{"compound": "YPdAs", "space_group": "Pnma", "system": "electrons", "method": "HSE06 with spin–orbit coupling", "largest ratio of power factor to scattering time at room temperature [×10¹⁰ W/(m K² s)]": 12, "largest ratio of power factor to scattering time at 600 K [×10¹⁰ W/(m K² s)]": 34, "largest ratio of power factor to scattering time at 900 K [×10¹⁰ W/(m K² s)]": 53}
{"compound": "AgBiW2O8", "space_group": "C2/m, No. 12", "method": "r2SCAN", "remark": "has imaginary modes; without LO-TO splitting", "top zone-centre optical mode [cm⁻¹]": 914}
{"compound": "beta-SiB3", "system": "Ga substitutional on Si, site multiplicity 8, Wyckoff letter h, frac. coords 0 0.15 0.0", "method": "r2SCAN with HSE06 band edges", "remark": "further charges may be stable", "unpaired electron count at charge 0": 1, "unpaired electron count at charge -1": 0.00}
{"compound": "Tc3Pt", "space_group": "P63/mmc, No. 194", "method": "r2SCAN", "Vzz(Tc) [×10²¹ V/m²]": -3.59, "quadrupole asymmetry parameter for technetium": 0.54, "unsigned quadrupole coupling constant (QCC) of Tc [MHz]": 11.2, "highest-frequency Tc NQR line [MHz]": 1.82}